According to rev-vdW-DF2, Br2GeSc2 (R-3m, #166) has a volume of the unit cell (hexagonal axes, Z = 3) of 366.0 Å³.